Simulation summary

At the DFT-r2SCAN level, beryllium sulphide (BeS) (No. 160) shows a Cv (T = 50 K) of 2.4 J/(mol K), a Cv (T = 100 K) of 10.8 J/(mol K), a Cv (T = 200 K) of 26.6 J/(mol K), a Cv (T = 298 K) of 36.0 J/(mol K), a Cv (T = 600 K) of 45.6 J/(mol K) and a Cv (T = 1000 K) of 48.2 J/(mol K). Experimentally, BeS (F-43m) has a heat capacity of 34 J/(mol K) (298 K).

According to PBEsol+DMFT, MnScSi (No. 62) has an electronic specific heat coefficient of 40.26 mJ/(mol K²).

According to DFT-r2SCAN, Pd2AuSe3 (P-3m1) has an energy above the ground-state hull of 47 meV atom⁻¹, an E_coh per atom of 3.46 eV per atom, a DOS at EF of 0.27 per eV per atom, an unrenormalized Sommerfeld coefficient γ0 of 3.84 mJ/(mol K²), a ρ_calc of 8.95 g/cm^3 and a ΔEf with SOC of -0.247 eV per atom.

At the DFT-r2SCAN level, SnSc2YN (No. 123) shows an energy above the ground-state hull of 99 meV atom⁻¹, an E_coh per atom of 5.28 eV per atom, a DOS at EF of 0.68 per eV per atom, an unrenormalized Sommerfeld coefficient γ0 of 8.05 mJ/(mol K²), a ρ_calc of 5.41 g/cm^3 and a ΔEf with SOC of -1.233 eV per atom.